Computed values

formula & symmetry & system & theory & mean atomic volume [Å^3/atom] \\
\hline
NbGe2O6 & P-31m & - & MACE-MPA-0 (machine-learned potential) & 10.7 \\
ordered Cd0.375Zn0.625S0.75Te0.25 & P3m1 & (0001) biaxial strain, ε = +1.6% & PBEsol & 23.8 \\